Calculated properties

Mg3PAs (space group Pmm2) was studied in r2SCAN, where its unit cell volume (Z = 1) equals 113.8 Å³.

Within MACE-MPA-0 (machine-learned potential), Pb2ZrSnO6 (space group I4mm) is found to have a unit cell volume of 293.9 Å³ and a number of formula units Z of 2.

tetragonal cesium mercury oxide Cs2HgO2 (space group No. 139) was studied in r2SCAN+rVV10, where its unit cell volume equals 274.1 Å³ and its number of formula units Z equals 2.

Within r2SCAN, Pd8AlBi2 (space group C2/m) is found to have a unit cell volume (Z = 2) of 372.0 Å³.

hexagonal Rh-Al compound RhAl3 (space group No. 194) was studied in r2SCAN, where its unit cell volume equals 121.4 Å³ and its number of formula units Z equals 2.

Within r2SCAN, Cd4SnS4Se (space group R3m) is found to have a unit cell volume (hexagonal axes) of 648.0 Å³ and a number of formula units Z of 3.

tetragonal Fe-Ir-Pt compound FeIrPt6 (space group No. 139) was studied in rMS-RPBEl, where its unit cell volume equals 232.8 Å³, its number of formula units Z equals 2 and its volume per atom equals 14.55 Å³.

Within r2SCAN, rhombohedral bismuth tungsten oxide Bi6WO12 (space group No. 148) is found to have a unit cell volume (hexagonal axes) of 880.4 Å³ and a number of formula units Z of 3.

Within r2SCAN, monoclinic ordered Sr1.5Ca0.5Ag (space group No. 12) is found to have a unit cell volume (24 atoms) of 932.2 Å³.

monoclinic Pb3S2Se (space group No. 15) was studied in rev-vdW-DF2, where its unit cell volume (24 atoms) equals 677.0 Å³.

Mg4CuAu5 (space group P4/mmm) was studied in r2SCAN, where its unit cell volume equals 168.4 Å³ and its number of atoms in the cell equals 10.

tetragonal Pb2Hg3SeTe4 (space group No. 107) was studied in PBEsol, where its unit cell volume equals 580.5 Å³ and its number of formula units Z equals 2.

Within r2SCAN, Ti10Sn7 (space group P-31m) is found to have a unit cell volume of 325.5 Å³, a number of formula units Z of 1 and a volume per atom of 19.15 Å³.

Within PET-OMat-S (machine-learned potential), IrPt2Al3 (space group Cmmm) is found to have a unit cell volume of 173.1 Å³ and a number of formula units Z of 2.

tetragonal KLiH2Se2 (space group No. 115) was studied in MACE-MPA-0 (machine-learned potential), where its unit cell volume (6 atoms) equals 146.4 Å³.

orthorhombic lithium indium tin oxide LiInSn2O6 (space group No. 25) was studied in MACE-MPA-0 (machine-learned potential), where its unit cell volume equals 142.9 Å³ and its number of atoms in the cell equals 10.

Within MACE-MPA-0+D3(BJ) (machine-learned potential), VNbO5 (space group Pmc21) (remark: doubtful: it relaxed to a cell whose proportions differ from the given one's by over 8%) is found to have a unit cell volume of 219.0 Å³ and a number of atoms in the cell of 14.

Within r2SCAN, tetragonal manganese platinum silicide MnPt3Si (space group No. 129) is found to have a unit cell volume of 151.6 Å³ and a number of formula units Z of 2.

Within MS2, tetragonal Cs5P5Se12 (space group No. 81) is found to have a unit cell volume of 1541 Å³, a number of atoms in the cell of 44 and a volume per atom of 35.03 Å³.

Within r2SCAN+rVV10, rhombohedral rubidium lanthanum silver selenide RbLa2AgSe4 (space group No. 166) is found to have a unit cell volume (hexagonal axes) of 709.0 Å³, a number of formula units Z of 3 and a volume per atom of 29.54 Å³.

Within HSEsol, monoclinic InGa3P2Sb2 (space group No. 6) is found to have a unit cell volume of 199.5 Å³, a number of formula units Z of 1 and a volume per atom of 24.93 Å³.

Within PET-MAD-S 1.6 (machine-learned potential), Sr2CuPd (space group Cm) is found to have a unit cell volume (Z = 2) of 258.0 Å³.

monoclinic ScAl2BN4 (space group No. 8) was studied in PET-MAD-S 1.6+D3(BJ) (machine-learned potential), where its unit cell volume equals 144.4 Å³, its number of formula units Z equals 2 and its volume per atom equals 9.026 Å³.

Within PET-OMat-S+D3(BJ) (machine-learned potential), Cd3ZnSTe3 (space group R3m) is found to have a unit cell volume (hexagonal axes) of 733.0 Å³ and a number of formula units Z of 3.

trigonal NbZr3Se5Te3 (space group No. 156) was studied in BEEF-vdW, where its unit cell volume equals 346.4 Å³ and its number of formula units Z equals 1.

orthorhombic calcium gold antimonide Ca3AuSb2 (space group No. 62) was studied in r2SCAN+rVV10, where its unit cell volume (Z = 4) equals 679.0 Å³.

Within r2SCAN, monoclinic Ra3Y2Cu2PtO10 (space group No. 12) is found to have a unit cell volume (36 atoms) of 537.5 Å³ and a volume per atom of 14.93 Å³.

Within r2SCAN, Y2Ga3 (space group Cmcm) is found to have a unit cell volume of 442.2 Å³, a number of atoms in the cell of 20 and a volume per atom of 22.11 Å³.

antiperovskite Sc3BIn (space group Pm-3m) was studied in MACE-MPA-0 (machine-learned potential), where its unit cell volume (5 atoms) equals 100.6 Å³.

KBeN (space group Cmce) was studied in PBEsol, where its unit cell volume (24 atoms) equals 322.6 Å³.

Within MACE-MPA-0 (machine-learned potential), tetragonal vanadium iron nitride VFeN2 (space group No. 115) is found to have a unit cell volume (Z = 1) of 39.34 Å³.

Within r2SCAN+rVV10, rhombohedral magnesium indium sulfide Mg3In2S6 (space group No. 146) is found to have a unit cell volume (hexagonal axes, Z = 3) of 803.6 Å³ and a volume per atom of 24.35 Å³.